First-principles data

Task: estimate the DFT-r2SCAN result for orthorhombic Pt2 Sn1 Y1 (space group Cmcm).
Answer: E<sub>f</sub> -1.03 eV per atom

Task: estimate the DFT-r2SCAN result for tetragonal ordered Ba<sub>0.5</sub>Sr<sub>0.5</sub>Mg (space group P4/mmm).
Answer: E<sub>f</sub> -0.05 eV per atom

Task: estimate the DFT-r2SCAN result for rhombohedral Cu8 Mg3 Sc1 (space group R3m).
Answer: E<sub>f</sub> -0.17 eV per atom

Task: estimate the r2SCANh result for monoclinic Bi1 Ga7 La24 O48 (space group Cm).
Answer: E<sub>f</sub> -3.33 eV per atom

Q: What does DFT-r2SCAN give for Sr2PdCuAl4 (space group Amm2)?
A: The E<sub>f</sub> is -0.49 eV per atom.

Q: What does r2SCAN+rVV10 give for PdCl4 (space group C2/c)?
A: The E<sub>f</sub> is -0.55 eV per atom.

Q: What does r2SCAN+U give for Sr3Ca5Mn4Fe4O24 (space group Cm)?
A: The E<sub>f</sub> is -2.36 eV per atom.

Q: What does DFT-r2SCAN give for cubic Ca1 Rh4 Zr1 (space group F-43m)?
A: The E<sub>f</sub> is -0.55 eV per atom.

Task: estimate the DFT-PBEsol result for rhombohedral Bi1 Cs1 S1 Se1 (space group R3m).
Answer: E<sub>f</sub> -0.80 eV per atom

Q: What does DFT (LDA) give for CsIF (space group I4/mmm)?
A: The E<sub>f</sub> is -2.10 eV per atom.

Q: What does optB86b-vdW give for tetragonal Au1 Cu1 Hf1 (space group P4/nmm)?
A: The E<sub>f</sub> is -0.35 eV per atom.

Q: What does DFT-r2SCAN give for rhombohedral ordered NaBr<sub>0.2</sub>Cl<sub>0.8</sub> (space group R-3m)?
A: The E<sub>f</sub> is -2.04 eV per atom.

Q: What does SG4 give for triclinic Rb3 Se6 Si2 Tl1 (space group P1) (remark: doubtful: it includes the strain energy of another functional's geometry)?
A: The E<sub>f</sub> is -0.81 eV per atom.

Q: What does DFT-PBEsol give for hexagonal Au1 Co1 Se2 (space group P6<sub>3</sub>/mmc)?
A: The E<sub>f</sub> is -0.21 eV per atom.

Q: What does r2SCAN+rVV10 give for monoclinic Ag1 Cs1 Te2 Tl1 (space group C2/m)?
A: The E<sub>f</sub> is -0.50 eV per atom.

Q: What does DFT-r2SCAN give for cubic lithium iodide?
A: The E<sub>f</sub> is -1.37 eV per atom.
Measurements on it find a formation enthalpy of -270.3 kJ/mol (cubic, 298 K).

Task: estimate the r2SCAN+rVV10 result for monoclinic C<sub>14</sub>H<sub>10</sub>ClN<sub>3</sub>Pd (space group C2/c).
Answer: E<sub>f</sub> -0.01 eV per atom

Task: estimate the r2SCAN+rVV10 result for rhombohedral Ca1 Cl8 Cs3 Tl3 (space group R-3m).
Answer: E<sub>f</sub> -1.95 eV per atom

Task: estimate the LAK result for monoclinic Ba1 Bi2 O2 S3 Sr1 (space group Cm) (remark: doubtful: it includes the strain energy of another functional's geometry).
Answer: E<sub>f</sub> -1.74 eV per atom

Q: What does r2SCAN+rVV10 give for LiPbSmCl6 (space group P-31c)?
A: The E<sub>f</sub> is -2.12 eV per atom.

Q: What does r2SCAN+rVV10 give for orthorhombic Ag1 F4 Li1 (space group Cmc2<sub>1</sub>)?
A: The E<sub>f</sub> is -1.89 eV per atom.

Q: What does r2SCAN+U give for monoclinic Mn3 O4 Sr1 (space group C2/c)?
A: The E<sub>f</sub> is -2.22 eV per atom.

Q: What does DFT-r2SCAN give for orthorhombic Al4 Be2 Fe1 (space group Cmmm)?
A: The E<sub>f</sub> is -0.09 eV per atom.

Q: What does DFT-r2SCAN give for triclinic Ag3 F14 Hf2 (space group P-1)?
A: The E<sub>f</sub> is -2.75 eV per atom.

Q: What does DFT-r2SCAN give for Bi3SbS6 (space group C2/m)?
A: The E<sub>f</sub> is -0.36 eV per atom.

Q: What does DFT-PBEsol give for Co5Ni4 (space group I4/mmm)?
A: The E<sub>f</sub> is -0.01 eV per atom.

Q: What does r2SCAN+D3(BJ) give for orthorhombic Cl2 F3 Ge1 I1 (space group Cmce)?
A: The E<sub>f</sub> is -1.52 eV per atom.

Task: estimate the r2SCAN+D3 result for C15 NbCr<sub>2</sub> (space group Fd-3m).
Answer: E<sub>f</sub> 0.14 eV per atom
Measurements on it find a formation enthalpy of -20.9 kJ/mol (cubic, 298 K).

Task: estimate the r2SCAN+rVV10 result for rhombohedral As1 La1 S1 Y1 (space group R3m).
Answer: E<sub>f</sub> -2.13 eV per atom

Q: What does SCAN+rVV10 give for monoclinic ordered Ga<sub>0.5</sub>Al<sub>1.5</sub>Se<sub>0.5</sub>Te<sub>2.5</sub> (space group Pm) (remark: doubtful: it includes the strain energy of another functional's geometry)?
A: The E<sub>f</sub> is -0.44 eV per atom.

Task: estimate the DFT-r2SCAN result for trigonal Co1 Ru2 (space group P-3m1).
Answer: E<sub>f</sub> 0.09 eV per atom

Task: estimate the DFT-r2SCAN result for monoclinic Co2 Lu3 Mg3 Y1 (space group Pm).
Answer: E<sub>f</sub> -0.09 eV per atom